Computed values

With DFT-r2SCAN, we obtain for lanthanum indium nitride (La5InN4) [#194] a formation energy per atom of -1.34 eV per atom.

Calculations on the (11-20) facet of zirconium titanium niobium nitride (Zr2TiNbN4) [#187] (film thickness 4.6 Å) with BEEF-vdW yield a near-Fermi-level density of states (DOS, window half-width ≈ 0.2 eV) of 0.776 states/eV per atom.

With r2SCAN+rVV10, we obtain for InSb(110) on an InGaO3(10-12) substrate a work of separation of 0.81 J/m2 and a shortest nearest-neighbour distance across the interface of 2.09 Å.

Calculations on Pd3AuZn6 intermetallic [#11] with DFT-r2SCAN yield a Pd–Zn nearest-neighbor distance of 2.60 Å, an Au–Zn nearest-neighbor distance of 2.64 Å and a closest Zn–Zn contact distance of 2.66 Å.

Calculations on WFe5Pt6 [Cmmm] with r2SCAN+SOC yield a spin-only saturation magnetization μ₀M_s of 1.10 T.

With DFT-r2SCAN, we obtain for titanium vanadium carbide (TiV2C2) [#166] a small-sphere absorption in water over the 400–700 nm range of 13 μm²/μm³ and a small-sphere absorption in water over the 700–1350 nm range of 4.1 μm²/μm³.

Calculations on CuAuTe2Se2 [#13] with DFT-r2SCAN yield an interband threshold energy E_ib of 0.30 eV, a solar absorptance α_s (opaque) of 50 %, a daylight transmittance of a 10 nm film of 28 %, a bandwidth of hyperbolic dispersion of 0.00 eV and a mean imaginary part of the interband dielectric function from 800 to 2500 nm of 25.

With DFT-r2SCAN, we obtain for Ni5Ge2 [P63cm] a DOS(E_F) of 0.59 per eV per atom.

Calculations on SrCl2·6H2O [#150] with r2SCAN+rVV10 yield a c_v at 298 K of 1.11 J/g·K.

Calculations on hole carriers in GeAs2O7 [#2] with r2SCAN+SOC (remark: The holes are so heavy that they may hop rather than move in bands, which the calculation assumes) yield a thermoelectric power at 900 K and a carrier density of 1e+18 cm⁻³ of 810 uV/K, a thermoelectric power at 900 K and a carrier density of 1e+19 cm⁻³ of 612 uV/K, a thermoelectric power at 900 K and a carrier density of 1e+20 cm⁻³ of 413 uV/K and a thermoelectric power at 900 K and a carrier density of 1e+21 cm⁻³ of 214 uV/K.

With DFT-r2SCAN, we obtain for Ag2Ga2Sn intermetallic [#12] an absorptive part of the interband relative permittivity at 3 eV of 13 and an absorptive part of the interband relative permittivity at 5 eV of 3.0.

With HSE06+SOC, we obtain for rock-salt ZrC [Fm-3m] a 300 K conductivity-to-relaxation-time ratio (undoped) of 240 ×10¹⁸ per Ω m s, a 600 K conductivity-to-relaxation-time ratio (undoped) of 240 ×10¹⁸ per Ω m s and a 900 K conductivity-to-relaxation-time ratio (undoped) of 240 ×10¹⁸ per Ω m s.

With DFT-HSE06, we obtain for Al_Ca in barium calcium aluminum phosphide (Ba2CaAl2P4) [#12] a (0/+) charge transition level above the VBM of 1.00 eV and a (0/+) charge transition level below the CBM of 0.02 eV.

With r2SCAN with HSE06 band edges, we obtain for Li_Mg in potassium magnesium hydride (K2MgH4) [#139] (remark: further charges may be stable) a (−/+) charge transition level above the VBM of 1.88 eV and a (−/+) charge transition level below the CBM of 2.63 eV.

With DFT-r2SCAN, we obtain for titanium germanide (Ti5Ge4) [#62] a Drude plasma energy ħΩ_p of 1.61 eV, an RMS Fermi velocity of 1.73 ×10⁵ m/s, a ρ_0 × λ of 35.9 ×10⁻¹⁶ Ω m², a plasma frequency along the direction where it is lowest of 1.52 eV, a largest intraband plasma frequency of 1.74 eV and a ρ_0λ along the best axis of 31.9 ×10⁻¹⁶ Ω m².

Calculations on GeSi2Se6 [#15] with DFT-HSE06 yield a calculated E_gap of 2.08 eV.

With r2SCAN+rVV10 with HSE06 band edges, we obtain for cubic CdSe(110)/KErTe2(10-14) (remark: 4f levels left out) a ΔE_v (CdSe relative to KErTe2) of -0.829 eV and a ΔE_c (CdSe relative to KErTe2) of -1.08 eV.

Calculations on C4Cl6 [#12] (P = 1.5 GPa) with HSE06+BSE yield an E_b (lowest direct exciton) of 1.969 eV, an E_opt (first bright exciton) of 4.392 eV and a n at 589 nm including e–h interaction of 1.855.

Calculations on L12 TaCo3 [#221] with DFT-r2SCAN yield a max. phonon frequency of 278 1/cm, a mean vibrational frequency of 192 1/cm, a first-moment Debye temperature of 369 K, a largest gap in the phonon spectrum of 0 1/cm, a ZPE of 35.8 meV atom⁻¹ and a c_v at 298 K of 0.258 J/g·K.

Calculations on BaGaSb [P3m1] with r2SCAN+rVV10 yield an electric field gradient V_zz at Ba of 3.24 ×10²¹ V/m², a Ba quadrupolar asymmetry parameter η_Q of 0.00, a Ba quadrupolar coupling constant C_Q (absolute value) of 18.5 MHz, a position of the highest-frequency peak in the barium NQR spectrum of 9.23 MHz, an electric field gradient V_zz at Ga of -3.19 ×10²¹ V/m² and a Ga quadrupolar asymmetry parameter η_Q of 0.00.

Calculations on La2NiSb [Pnma] (-1% uniaxial strain along [001]) with DFT-r2SCAN yield a near-Fermi-level density of states (DOS, window half-width ≈ 0.4 eV) of 0.727 states/eV per atom, a total energy per atom referenced to zero strain of 0.373 meV atom⁻¹ and a tension-positive uniaxial stress of -0.494 GPa.

With WC, we obtain for LaO2 [I41/amd] (remark: doubtful: a missing or small moment may come from starting with too little spin, or none) a near-Fermi-level density of states (DOS, window half-width ≈ 0.2 eV) of 1.719 states/eV per atom and an E − E(C2/m) of 546.5 meV atom⁻¹.

With r2SCAN+rVV10, we obtain for Mn2GeTaSe6 [#12] an atomic volume of 22.9 Å³ per atom.

Calculations on strontium scandium oxide (Sr3Sc2O6) [#139] (+4.5% [100]/[001] shear strain) with DFT-PBEsol yield an average electron effective mass of 1.31 m_0.